Simulation summary

tetragonal Al4 Ca2 Ga3 Li1 (space group P-4m2) by rVV10+SOC → theoretical bandgap 0.00 eV